{"compound": "Cs8I4Cl3F", "space_group": "R-3m", "method": "r2SCAN+rVV10", "electron occupation of the 2p subshell per fluorine atom": 5.9, "occupied F 2p band center relative to the valence band maximum [eV]": -1.57}
{"compound": "ScAs3O9", "space_group": "Cc", "system": "hole-type charge carriers", "method": "HSE06+SOC", "remark": "The holes are so heavy that they may hop rather than move in bands, which the calculation assumes", "highest power factor normalised by the relaxation time at 300 K [×10¹⁰ W/(m K² s)]": 8.9, "highest power factor normalised by the relaxation time at 600 K [×10¹⁰ W/(m K² s)]": 8.0, "highest power factor normalised by the relaxation time at 900 K [×10¹⁰ W/(m K² s)]": 7.2}
{"compound": "BGeSiZnOx glass (B:Ge:Si:Zn = 58:18:18:6)", "method": "r2SCAN+rVV10", "remark": "a learned potential made the glass; the cells have voids", "density [g/cm³]": 2.45}
{"compound": "FeAsO4 (ferric arsenate)", "space_group": "Imma", "method": "r2SCAN+U", "one-dimensional r.m.s. amplitude of vibration of iron atoms at 0 K [Å]": 0.040, "one-dimensional r.m.s. amplitude of vibration of arsenic atoms at 0 K [Å]": 0.035, "one-dimensional r.m.s. amplitude of vibration of oxygen atoms at 0 K [Å]": 0.058}
{"compound": "BaAg2SiSe4", "space_group": "I222", "method": "r2SCAN+SOC", "remark": "The undoped crystal's own electrons and holes change the coefficient by 10 μV/K or more up to 10¹⁸ per cm³ at 900 K, and the second set's often at heavier doping and lower temperature too. Those values hang on the gap, and on giving electrons and holes the same relaxation time. r2SCAN usually makes a gap too narrow. HSE06 gives these bands a gap of 1.23 eV", "600 K thermoelectric power (TEP) without doping [μV K⁻¹]": -163, "900 K thermoelectric power (TEP) without doping [μV K⁻¹]": -106}
{"compound": "ordered Cd0.5Hg0.5Se0.25S0.5Te0.25", "space_group": "Pm", "system": "[010] axis strained uniaxially by +2%", "method": "SG4", "remark": "doubtful: differences from other cells or methods may come from unequal k-meshes, smearings or other settings", "lowest optical-branch frequency at the BZ center (negative for an imaginary mode) [cm^-1]": 17.72}
{"compound": "Sc2ZrIn", "space_group": "P4/mmm", "method": "HISS", "remark": "without LO-TO splitting", "highest-frequency Γ mode without LO–TO splitting [cm^-1]": 217}
{"compound": "NiCoSb2S2", "space_group": "P2_1", "method": "r²SCAN", "Ni 3d partial density of states at the Fermi level per eV per Ni atom": 0.20, "Co 3d partial density of states at the Fermi level per eV per Co atom": 0.29, "Sb 5s partial density of states at the Fermi level per eV per Sb atom": 0.038, "Sb 5p partial density of states at the Fermi level per eV per Sb atom": 0.092, "S 3p partial density of states at the Fermi level per eV per S atom": 0.12}
{"compound": "C6H6ClNO2S", "space_group": "Cc", "method": "HSE06", "computed energy gap [eV]": 5.01}
{"compound": "zinc-blende cadmium telluride", "space_group": "F-43m", "system": "negative charge carriers (e⁻)", "method": "HSE06+SOC", "highest power factor normalised by the relaxation time at 300 K [×10¹⁰ W/(m K² s)]": 1.2, "highest power factor normalised by the relaxation time at 600 K [×10¹⁰ W/(m K² s)]": 3.3, "highest power factor normalised by the relaxation time at 900 K [×10¹⁰ W/(m K² s)]": 6.0}
{"compound": "Cr3Ge0.25Ir0.75", "space_group": "Pm-3n", "system": "random alloy", "method": "r²SCAN", "average Cr–Ge bond length [Å]": 2.66, "average Cr–Ir bond length [Å]": 2.65}
{"compound": "Ho2SnI2", "space_group": "R-3m", "method": "r2SCAN+rVV10", "atomic volume [A^3/atom]": 34.5}
{"compound": "titanium dioxide-II", "system": "Al dopant on a Ti site, at the chemical potential limit most favorable to the defect", "method": "r2SCAN with HSE06 band edges", "formation energy at the VBM for charge state +1 [eV]": 1.37, "formation energy at the VBM for charge state 0 [eV]": 1.77, "formation energy at the VBM for charge state -1 [eV]": 2.46}
{"compound": "Ba2Zn3", "space_group": "Immm", "method": "r²SCAN", "λ at the reflectance dip [nm]": 440, "reflectance at the dip minimum [%]": 42}
{"compound": "KCN (potassium cyanide)", "space_group": "Cc", "method": "r²SCAN", "shear modulus [GPa]": 4.0, "modulus of elasticity [GPa]": 11.0, "Poisson's ratio (μ)": 0.39, "density [g/cm³]": 1.60, "inverse volume compressibility [GPa]": 16.0, "universal elastic anisotropy index": 14, "experimental value": "KCN (Fm-3m): density 1.56 g/cm³; KCN (cubic, Fm-3m): bulk modulus 14.3 GPa (single crystal, 298 K, derived from single-crystal elastic constants)"}
{"compound": "Na3Co(CO3)(PO4) (sodium cobalt carbonophosphate)", "space_group": "P2_1", "method": "r2SCAN+U", "maximum local spin magnetic moment μ_spin within a sphere [μ_B]": 2.61, "min E(other magnetic orders) − min E(altermagnetic orders) [meV per magnetic atom]": -2.3}